Calculated properties

[HSE06] InMg2CuS4 (I-42m, tetragonal), zinc atom occupying an indium lattice site (remark: further charges may be stable): E(0/−1) - E_VBM = 0.48 eV, E_CBM - E(0/−1) = 1.93 eV
[r²SCAN] GaZnRbBr6 (P312, trigonal): lowest zone-centre optic mode frequency (negative when imaginary) = 46.94 cm⁻¹, one-third of the trace of the high-frequency dielectric tensor = 3.180, orientationally averaged refractive index in the long-wavelength limit = 1.783, refractive index difference ne − no = -0.194
[r²SCAN] SnNdLi (P63mc, hexagonal): formation enthalpy = -0.77 eV/atom
[r²SCAN] Au6Sn2Sb (C2/m): Fermi-level density of states = 0.33 per eV per atom
[r2SCAN+rVV10] Cs2RbOF (Cmcm): conduction-band effective mass = 0.44 m0
[r²SCAN] InRh3Y2 (P-3m1, trigonal): incompressibility = 131 GPa
[r2SCAN+rVV10] SiSe2 (P21/c), at 300 K: median speed of heat-carrying phonons along the lowest-κ direction = 0.92 km/s, median lifetime of phonons carrying heat along the worst-conducting direction = 13 ps
[r2SCAN+SOC] cubic BiBaO3 (Fm-3m, cubic), hole carriers (remark: The undoped crystal's own electrons and holes change the coefficient by 10 μV/K or more up to 10²⁰ per cm³ at 300 K, up to 10²¹ at 600 K and up to 10²¹ at 900 K, and the second set's often at heavier doping and lower temperature too. Those values, of which some even have their sign reversed, hang on the overlap, and on giving electrons and holes the same relaxation time. r2SCAN can close a real gap. HSE06 gives these bands a gap of 0.26 eV): thermopower S with 1e+18 carriers/cm³ at 900 K = -7 μV/K, thermopower S with 1e+19 carriers/cm³ at 900 K = -4 μV/K, thermopower S with 1e+20 carriers/cm³ at 900 K = 22 μV/K, thermopower S with 1e+21 carriers/cm³ at 900 K = 96 μV/K
[r2SCAN+rVV10] FeNi3(111) (Pm-3m) on Sb(0001) (R-3m): work of separation = 1.75 J m-2, minimum interfacial distance = 2.56 angstrom, contact potential = 0.85 eV
[r2SCAN+rVV10] Ge(TeO3)2 (P21/c): calculated density = 5.28 g/cm3, formation energy with respect to competing phases = 5 meV per atom, cohesive energy of the solid = 4.26 eV/atom
[HSE06] InAgGeO4 (I-4, tetragonal), neutral silver-on-germanium antisite, calculated in a cell of 28 atoms: calculated widest DOS gap near the Fermi level EF = 1.509 eV, calculated E_gap (HOMO-LUMO) = 0.000 eV
[HSE06] HfSe1.5S1.5 (P21/m), random alloy: gap from the valence-band maximum to the conduction-band edge at zone-boundary k = (0.5, 0, −0.5) = 1.59 eV, gap from the valence-band maximum to the conduction-band edge at zone-boundary k = (0, 0, 0.5) = 1.63 eV
[r²SCAN] CoMgPr4 (F-43m, cubic): net magnetic moment excluding 4f moments = 0.00 μB per formula unit
[r2SCAN+rVV10 with HSE06 band edges] CsSbH2Cl8 (P-1, triclinic), molybdenum atom occupying an antimony lattice site: E(+1/0) - E_VBM = 1.29 eV, E_CBM - E(+1/0) = 2.11 eV, E(0/−1) - E_VBM = 2.91 eV, E_CBM - E(0/−1) = 0.49 eV
[HSE06] SnNiSe (Pca21, orthorhombic): calculated E_gap = 0.00 eV
[AMSET (on r2SCAN's bands)] Ga3AgAs2Se2 (P-4m2, tetragonal): μn in the cell = 2313.0 cm2/V·s, hole mobility in the cell = 74.4 cm2/V·s
[r2SCAN+U] RbVO5P (P212121, orthorhombic), absolute temperature 600 K: phonon thermal conductivity in the b direction inside one 100 nm grain = 0.86 W/m·K, intragranular κ_lat along the c axis (grain size 100 nm) = 0.84 W/m·K
[r²SCAN] MgSrGe (P-62m, hexagonal): main component Vzz of the EFG tensor at Sr = 5.43 ×10²¹ V/m², asymmetry parameter of the electric field gradient at Sr = 0.17, magnitude of CQ(Sr) = 40.1 MHz, highest NQR transition frequency for Sr = 6.66 MHz, main component Vzz of the EFG tensor at Mg = -0.78 ×10²¹ V/m², asymmetry parameter of the electric field gradient at Mg = 0.93
[r²SCAN] HfO2, interstitial arsenic (As_i) diffusion, monoclinic, singly negative (remark: this method missed its lab check): migration energy within the (1 0 0) plane = 1.73 eV
[r²SCAN] InNi2Hf2Sb (I-42d, tetragonal): Pugh's ratio B/G = 1.64, vl = 4.83 km/s, transverse speed of sound = 2.80 km/s, mean sound velocity vm = 3.11 km/s, Debye temperature θD = 349 K, glass limit of κ_lat = 0.82 W/m·K
[HSE06] HfNa2Cs2Te4 (C222, orthorhombic) (remark: without LO-TO splitting): ω_max(Γ) = 213 cm⁻¹
[r2SCAN+rVV10] Au(001) on WO3(−101) (monoclinic tungsten trioxide structure) (remark: this method failed a lab check: a work of adhesion's change between two substrates): work of separation = 0.470 J m-2, W_adh (upper limit 2 × metal surface energy) = 0.472 J m-2, contact angle = 131 deg
[optB88-vdW] K2Hg(CN)4 (Fd-3m): second-order elastic constant C33 = 22.4 GPa, second-order elastic constant C44 = 1.4 GPa, second-order elastic constant C66 = 1.4 GPa
[r2SCAN+rVV10] MnMg2BaSe4 (Cmcm, orthorhombic): linear pressure coefficient of Eg = -42.1 meV/GPa, calculated dE_g/d ln V = 2.19 eV, calculated rate of change of the minimum vertical gap with the natural logarithm of volume = 2.87 eV, logarithmic volume derivative of the magnetic moment = 0.11, bulk modulus of elasticity = 52.0 GPa
[r2SCAN+rVV10] Sr5TlI5 (C2/m, monoclinic): Tl 6s electron count per atom (filled states) = 1.6, band center ε_6s − E_VBM of occupied Tl states = -5.99 eV, Tl 6p electron count per atom (filled states) = 4.3, band center ε_6p − E_VBM of occupied Tl states = -0.34 eV, I 5p electron count per atom (filled states) = 5.7, band center ε_5p − E_VBM of occupied I states = -4.90 eV
[PET-MAD-S 1.6 (machine-learned potential)] Cd2Hg2SSe3 (Pm): transverse acoustic velocity vT in polycrystalline form = 1.441 km/s, ΘD (elastic) = 158.6 K
[r2SCAN+rVV10] CoS (C2/m, monoclinic): main component Vzz of the EFG tensor at Co = -2.45 ×10²¹ V/m², asymmetry parameter of the electric field gradient at Co = 0.76, magnitude of CQ(Co) = 24.9 MHz, highest NQR transition frequency for Co = 5.01 MHz, main component Vzz of the EFG tensor at S = 0.78 ×10²¹ V/m², asymmetry parameter of the electric field gradient at S = 0.18
[HSE06] NbTiO4 (I41md, tetragonal): calculated E_gap = 1.49 eV
[r2SCAN+rVV10] K(110) on NbB(010) (CrB structure): work of separation = 0.82 J m-2, W_adh (upper limit 2 × metal surface energy) = 0.26 J m-2, contact angle = 0 deg, equilibrium interfacial distance d0 = 3.32 angstrom
[r²SCAN] Ga4Co3Fe (P4/mmm, tetragonal): closest Co–Ga contact distance = 2.47 angstrom, closest Fe–Ga contact distance = 2.57 angstrom
[r²SCAN] FeB-type AgYb: ε″ (interband, 0.5 eV) = 112, ε″ (interband, 0.75 eV) = 59, ε″ (interband, 1 eV) = 42, ε″ (interband, 1.25 eV) = 30, ε″ (interband, 1.5 eV) = 21, ε″ (interband, 2 eV) = 11
[r²SCAN] SnRh4ZrMg2 (P4/mmm, tetragonal): volume = 15.8 Å^3/atom